KPb<sub>2</sub>LaBr<sub>8</sub> (space group P2/m, monoclinic)
functional: HSE06
computed smallest direct gap: 3.89 eV
computed band gap including spin-orbit coupling: 3.28 eV
computed minimum direct band gap with spin-orbit coupling: 3.28 eV

vanadium diselenide (space group Fmm2, orthorhombic)
functional: HSE06
computed energy gap: 0.7 eV

Ru<sub>2</sub>VIn (space group P4/mmm, tetragonal)
functional: r2SCAN
mean imaginary dielectric constant ε₂ due to interband transitions at wavelengths of 800 to 2500 nm: 26

Ag<sub>3</sub>SbS<sub>4</sub> (space group Pmn2<sub>1</sub>, orthorhombic)
functional: HSE06+SOC
intrinsic a-axis conductivity per unit relaxation time (σ<sub>a</sub>/τ) at T = 900 K: 0.0036 ×10¹⁸ per Ω m s
b-axis electrical conductivity per relaxation time σ/τ of the undoped material at 900 K: 0.0032 ×10¹⁸ per Ω m s
relaxation-time-normalized electrical conductivity of the undoped crystal parallel to the c axis at 900 K: 0.0034 ×10¹⁸ per Ω m s

Sr<sub>2</sub>MnAs<sub>2</sub> (space group Cmc2<sub>1</sub>, orthorhombic)
functional: r2SCAN+rVV10 shifted to the HSE06 gap
computed energy difference ΔE (absorption onset minus band gap): 0.33 eV
direct-transition absorption onset at α = 10 × 10⁴ cm⁻¹: 2.35 eV
α<sub>dir</sub>(589 nm): 3.3 per μm
ideal solar cell efficiency for a 0.5 μm thick absorber with direct absorption only: 19.2 %

La<sub>8</sub>PdCu<sub>2</sub> (space group C2/m, monoclinic)
functional: r2SCAN
La 5d PDOS per atom integrated over occupied states: 2.3
occupied La 5d band centre relative to E<sub>F</sub>: -1.26 eV
La 4f PDOS per atom integrated over occupied states: 0.1
occupied La 4f band centre relative to E<sub>F</sub>: -1.12 eV
Pd 4d PDOS per atom integrated over occupied states: 9.2
occupied Pd 4d band centre relative to E<sub>F</sub>: -3.33 eV

HfCrIr<sub>2</sub> (space group P2/m, monoclinic)
functional: PBEsol
E<sub>form</sub>: -0.5 eV atom⁻¹

Lu<sub>4</sub>Hf<sub>3</sub>O<sub>12</sub> (space group P-1, triclinic)
functional: r2SCAN
volume: 13 Å^3/atom

NaCa2NiCl3 (space group P4/mmm)
functional: r2SCAN+rVV10
E<sub>form</sub>: -1.5 eV atom⁻¹

K<sub>2</sub>CuTaSe<sub>4</sub> (space group Fddd, orthorhombic), holes in the valence band
functional: r2SCAN+SOC
Seebeck coefficient α for a doping density of 1e+18/cm³ at 900 K: 781 μV K⁻¹
Seebeck coefficient α for a doping density of 1e+19/cm³ at 900 K: 583 μV K⁻¹
Seebeck coefficient α for a doping density of 1e+20/cm³ at 900 K: 385 μV K⁻¹
Seebeck coefficient α for a doping density of 1e+21/cm³ at 900 K: 192 μV K⁻¹

Hf<sub>2</sub>ZrB<sub>6</sub> (space group P6/mmm, hexagonal)
functional: r2SCAN
electronic density of states N(E<sub>F</sub>) with SO coupling: 0.09 per eV per atom
cohesive energy including spin-orbit coupling: 7.15 eV atom⁻¹

calcium thiogallate (space group Cccm, orthorhombic), mobile electrons
functional: r2SCAN+SOC
Seebeck coefficient α for a doping density of 1e+18/cm³ at 300 K: -467 μV K⁻¹
Seebeck coefficient α for a doping density of 1e+19/cm³ at 300 K: -281 μV K⁻¹
Seebeck coefficient α for a doping density of 1e+20/cm³ at 300 K: -139 μV K⁻¹

orthorhombic Sr<sub>2</sub>Nb<sub>2</sub>O<sub>7</sub> (010) with an orthorhombic GeSe (001) overlayer
functional: r2SCAN+rVV10 with HSE06 band edges
ΔE<sub>v</sub> (film relative to the substrate): 3.12 eV
ΔE<sub>c</sub> (film relative to the substrate): 0.40 eV

NaAgTlAlS<sub>4</sub> (space group I-4, tetragonal)
functional: LMBJ
hole eff. mass (directional harmonic avg.): 1.853 m_e

LaCuGa (space group P-6m2, hexagonal)
functional: r2SCAN
E<sub>form</sub>: -0.5 eV atom⁻¹

Gd5Mo2O12 (space group P1)
functional: r2SCAN+U
single-crystal elastic constant C44: 71.4 GPa
single-crystal elastic constant C55: 56.6 GPa
single-crystal elastic constant C66: 59.3 GPa
single-crystal elastic constant C14: -11.1 GPa
single-crystal elastic constant C15: 1.9 GPa
single-crystal elastic constant C16: -1.6 GPa